Sc2Mn2PbSi [Imma]
functional: r²SCAN
energy of formation: -0.43 eV per atom

(100)-oriented MnZnO₂ surface [Pmn2₁, No. 31]
functional: r²SCAN
surface energy: 1.11 J/m²

SnInCuSe₄ [I4̄, No. 82]
functional: a photovoltaic cell's simulation (drift-diffusion, with HSE06's gap and AMSET on r2SCAN's bands)
cell efficiency under the laser at 638 nm: 33.6 %
fill factor under the laser at 638 nm: 81 %
short-circuit current per watt under the laser at 638 nm: 485 mA/W
open-circuit voltage under the laser at 638 nm: 0.85 V

CuRbSe [P6₃/mmc, No. 194]
functional: HSE
net moment: 0.00 μB per atom

Tl₂O₂BrCl [Pmm2, No. 25]
functional: r2SCAN+rVV10
energy above hull: 1 meV/atom
cohesive energy: 3.01 eV/atom
density: 7.03 g/cm³
formation energy with spin-orbit coupling: -0.778 eV/atom

Cr₉Fe₃SrO₁₉ [P6₃/mmc, No. 194]
functional: r2SCAN+U
mean Bader charge (Sr): 1.66 e
mean Bader charge (Fe): 1.81 e
mean Bader charge (Cr): 1.87 e
mean Bader charge (O): -1.26 e

Ti5Ga2C3 [R-3m]
functional: r2SCAN+DMFT at 600 K with a fixed double counting
magnetic ions' share of the states at the poorer edge of the gap by DMFT, taken as 0 if there is no gap or a wide band sets it: 0.00 %

VSrO₃ [Cmcm, No. 63]
functional: r2SCAN+U
field gradient Vzz (Sr): -7.54 ×10²¹ V/m²
field gradient's asymmetry (Sr): 0.59
quadrupole coupling size (Sr): 55.6 MHz
highest NQR line (Sr): 9.00 MHz
field gradient Vzz (V): 8.80 ×10²¹ V/m²
field gradient's asymmetry (V): 0.11

Ir₃RuLa₂ [P6₃/mmc, No. 194]
functional: r²SCAN
states at the Fermi level per eV per atom of its element (La 5d): 0.25
states at the Fermi level per eV per atom of its element (La 4f): 0.047
states at the Fermi level per eV per atom of its element (Ru 4d): 0.85
states at the Fermi level per eV per atom of its element (Ir 5d): 0.46

mercuric sulfide [P6₃/m, No. 176], conduction electrons
functional: r2SCAN + spin-orbit coupling
remark: The undoped crystal's own electrons and holes change the coefficient by 10 μV/K or more up to 10¹⁸ per cm³ at 300 K, up to 10¹⁹ at 600 K and up to 10¹⁹ at 900 K, and the second set's often at heavier doping and lower temperature too. Those values hang on the gap, and on giving electrons and holes the same relaxation time. r2SCAN usually makes a gap too narrow. HSE06 gives these bands a gap of 0.67 eV
highest power factor over relaxation time (with a coefficient of at least 100 microvolt per K, 600 K): 2.8 ×10¹⁰ W/(m K² s)
highest power factor over relaxation time (with a coefficient of at least 100 microvolt per K, 900 K): 5.1 ×10¹⁰ W/(m K² s)

brownmillerite In₂Sr₂O₅, Hᵢ defect
functional: HSE
transition level above valence band (+1/0): 2.28 eV
transition level below conduction band (+1/0): 0.03 eV

ZnRuMg₂ [Imm2, No. 44]
functional: r²SCAN
electrons per atom (filled shells, Ru 4d): 8.2
band centre from the Fermi level (filled shells, Ru 4d): -1.48 eV
electrons per atom (filled shells, Zn 3d): 10
band centre from the Fermi level (filled shells, Zn 3d): -7.15 eV